Calculated properties

Task: estimate the a learned potential, harmonic, on a structure that the potential relaxed and DFT didn't result for CaY2Pd3Al3 [Amm2] (element: Al).
Answer: upper edge divided by lower edge of the lowest-frequency gap in the phonon spectrum computed with a machine-learning force field (1 without a gap) 1, zero-point energy from a machine-learned potential 29.4 meV/atom, S_vib (298 K, MLIP) 314.1 J/(mol K), Al phonon band center (MLIP) 220 cm⁻¹ and rms displacement of Al along one axis at 298 K from a machine-learned potential 0.104 Å

Q: What does r2SCAN meta-GGA give for Ta2Pd3S8 [Pbam]?
A: The Cv (T = 50 K) is 60 J/(mol K), the Cv (T = 100 K) is 147 J/(mol K), the Cv (T = 200 K) is 250 J/(mol K), the Cv (T = 298 K) is 286 J/(mol K), the Cv (T = 600 K) is 315 J/(mol K) and the Cv (T = 1000 K) is 321 J/(mol K).

Task: estimate the PBEsol+DMFT result for Rh2Co [C2/m] (+1.5% strain applied along the [010] axis).
Answer: Sommerfeld coefficient γ 29.616 mJ/(mol K²)

Q: What does r2SCAN meta-GGA give for Y2Pd3ZnSn4 [P-4m2]?
A: The ΔE_hull is 55 meV/atom, the cohesion energy is 4.17 eV/atom, the DOS at the Fermi level is 0.38 per eV per atom, the Sommerfeld constant without mass enhancement is 9.0 mJ/(mol K²), the density is 8.02 g/cm³ and the formation energy with SOC is -0.662 eV/atom.

Task: estimate the r2SCAN+rVV10 result for Sn6SbSe3S2 [C2/m].
Answer: ΔE_hull 87 meV/atom, cohesion energy 3.48 eV/atom, DOS at the Fermi level 0.27 per eV per atom, Sommerfeld constant without mass enhancement 7.7 mJ/(mol K²), density 5.99 g/cm³ and formation energy with SOC -0.320 eV/atom

Task: estimate the r2SCAN meta-GGA result for Al6Ge5 [R-3c].
Answer: 50 K vibrational entropy 31 J/(mol K), 100 K vibrational entropy 101 J/(mol K), 200 K vibrational entropy 232 J/(mol K), 298 K vibrational entropy 328 J/(mol K), 600 K vibrational entropy 510 J/(mol K) and 1000 K vibrational entropy 648 J/(mol K)

Q: What does r2SCAN meta-GGA give for Ru4PdAl5 [P4/mmm]?
A: The ΔE_hull is 24 meV/atom, the cohesion energy is 5.51 eV/atom, the DOS at the Fermi level is 0.61 per eV per atom, the Sommerfeld constant without mass enhancement is 14.5 mJ/(mol K²) and the density is 7.98 g/cm³.

Task: estimate the PBEsol+DMFT result for TaRuCo [P63/mmc].
Answer: Sommerfeld coefficient γ 5.889 mJ/(mol K²)

Task: estimate the r2SCAN meta-GGA result for LaIr4In2Ge4 [I-42m].
Answer: ΔE_hull 0.0 meV/atom, cohesion energy 5.40 eV/atom, DOS at the Fermi level 0.26 per eV per atom, Sommerfeld constant without mass enhancement 6.8 mJ/(mol K²), density 11.24 g/cm³ and formation energy with SOC -0.587 eV/atom

Q: What does r2SCAN meta-GGA give for Mn6NiRh5 [Immm]?
A: The ΔE_hull is 0.0 meV/atom, the cohesion energy is 4.68 eV/atom, the DOS at the Fermi level is 0.60 per eV per atom, the Sommerfeld constant without mass enhancement is 16.8 mJ/(mol K²) and the density is 9.16 g/cm³.

Task: estimate the r2SCAN+rVV10 result for C18H20CoN4O6 [P-1].
Answer: Cv (T = 50 K) 88 J/(mol K), Cv (T = 100 K) 186 J/(mol K), Cv (T = 200 K) 328 J/(mol K), Cv (T = 298 K) 456 J/(mol K), Cv (T = 600 K) 760 J/(mol K) and Cv (T = 1000 K) 956 J/(mol K)

Q: What does r2SCAN meta-GGA give for Y6Ni2Sb [Immm]?
A: The ΔE_hull is 63 meV/atom, the cohesion energy is 4.51 eV/atom, the DOS at the Fermi level is 0.83 per eV per atom, the Sommerfeld constant without mass enhancement is 17.64 mJ/(mol K²), the density is 5.51 g/cm³ and the formation energy with SOC is -0.448 eV/atom.

Task: estimate the r2SCAN meta-GGA result for Ba2Pd12Sn7 [P-3].
Answer: ΔE_hull 51 meV/atom, cohesion energy 4.20 eV/atom, DOS at the Fermi level 0.51 per eV per atom, Sommerfeld constant without mass enhancement 25.0 mJ/(mol K²), density 9.21 g/cm³ and formation energy with SOC -0.569 eV/atom

Task: estimate the r2SCAN meta-GGA result for AgTiS2 [R-3m].
Answer: ΔE_hull 67 meV/atom, cohesion energy 4.43 eV/atom, DOS at the Fermi level 0.43 per eV per atom, Sommerfeld constant without mass enhancement 4.04 mJ/(mol K²) and density 4.74 g/cm³

Task: estimate the PBEsol+DMFT result for MoZn3 [Pmm2] (at the lattice parameters of MoPd3).
Answer: Sommerfeld coefficient γ 4.408 mJ/(mol K²)

Q: What does PBEsol+DMFT give for NbFeIrNi [Pmmm]?
A: The Sommerfeld coefficient γ is 19.864 mJ/(mol K²).